DFT results

| Crystal | Space group | Case | Theory | Remark | Result |
|---|---|---|---|---|---|
| As1 Cd1 P1 Sn1 | I2<sub>1</sub>2<sub>1</sub>2<sub>1</sub> | - | LAK | - | hole mass (harmonic mean over directions) 0.153 m_e |
| Be1 Te1 | F-43m | +2.4% uniaxial strain along [110], other dimensions held | r2SCAN | - | hole mass (harmonic mean over directions) 0.294 m_e; energy relative to the unstrained cell 4.731 meV/atom; uniaxial stress, positive in tension 2.716 GPa |
| As5 Ga4 In1 | I-4m2 | - | r2SCAN | - | hole mass (harmonic mean over directions) 0.099 m_e |
| Pb4 S1 Se1 Te2 | Imma | +1.5% shear strain between [010] and [001] | r2SCAN | - | hole mass (harmonic mean over directions) 0.132 m_e; energy relative to the unstrained cell 0.375 meV/atom; shear stress 0.256 GPa |
| K2SrCd2Te4 | C2/m | -2.4% biaxial strain in the (010) plane, other dimensions held | r2SCAN | doubtful | hole mass (harmonic mean over directions) 0.637 m_e |
| Ba1 S1 Se5 Ta2 | Cm | - | r2SCAN | - | hole mass (harmonic mean over directions) 0.429 m_e |
| Ag1 Cu1 Hg1 S4 Si1 | I-4 | - | PBEsol | - | hole mass (harmonic mean over directions) 0.293 m_e |
| Sb1 Se2 | C2/m | -1% biaxial strain in the (001) plane | LDA | - | hole mass (harmonic mean over directions) 0.247 m_e |
| C2H8ClN5O | P-1 | -4.5% uniaxial strain along [001] | optB86b-vdW | doubtful | hole mass (harmonic mean over directions) 5.332 m_e |
| LiAuO2 | Cmcm | - | PBEsol | doubtful | hole mass (harmonic mean over directions) 1.898 m_e |
| Be1 C4 Mg1 | Cmmm | - | LDA | doubtful | hole mass (harmonic mean over directions) 1.556 m_e |
| Au1 Br4 Cs5 | I4/mmm | - | PBEsol | - | hole mass (harmonic mean over directions) 0.832 m_e; shear modulus (Hill average) 5.44 GPa; Young's modulus (Hill average) 14.19 GPa; elastic constant C11 19.04 GPa; elastic constant C12 13.49 GPa |
| B2 C1 S1 | I-42d | - | mBEEF | - | hole mass (harmonic mean over directions) 0.333 m_e |
| Ca1 Mg2 S3 | P-3m1 | - | r2SCAN | - | hole mass (harmonic mean over directions) 0.553 m_e |
| Al4 Se3 Sr2 Te5 | P1 | - | PBEsol | - | hole mass (harmonic mean over directions) 0.597 m_e; shear modulus (Hill average) 16.99 GPa; Young's modulus (Hill average) 42.62 GPa; highest zone-centre vibration of the computed cell 391.6 cm⁻¹; energy of mixing from SrAl2Te4 and SrAl2Se4 in the P4/nbm structure 16.85 meV/atom; Poisson's ratio (Hill average) 0.254 |
| B7 N1 P6 | I-4m2 | +3% biaxial strain in the (001) plane, other dimensions held | GFN1-xTB (tight binding) | - | hole mass (harmonic mean over directions) 0.291 m_e; energy relative to the unstrained cell 24.85 meV/atom; mean in-plane stress, positive in tension 11.38 GPa |
| Cu3 Se3 Te1 V1 | R3m | - | MS-B86bl | - | hole mass (harmonic mean over directions) 0.514 m_e |
| Na1 O2 Yb1 | R-3m | - | SCAN+rVV10 | doubtful | hole mass (harmonic mean over directions) 0.949 m_e |
| Al1 As2 B2 P1 | Imm2 | - | r2SCAN | - | hole mass (harmonic mean over directions) 0.258 m_e |
| Cd3 Hg2 S1 Se3 Te1 | Cm | - | r2SCAN | doubtful: the gap is so narrow that the bands may be inverted | hole mass (harmonic mean over directions) 0.089 m_e |
| Ba2 O9 Sr1 Ti3 | Cm | +1.5% shear strain between [001] and [100] | r2SCAN | doubtful | hole mass (harmonic mean over directions) 1.231 m_e |
| Ge1 Mn2 Se4 | I-42m | - | LDA | doubtful | hole mass (harmonic mean over directions) 1.304 m_e |
| F6 Hf1 Sr1 | R-3m | - | mTASK | doubtful | hole mass (harmonic mean over directions) 2.933 m_e |
| Au1 Ge1 In1 S4 | I-4 | - | TASK | doubtful | hole mass (harmonic mean over directions) 2.210 m_e |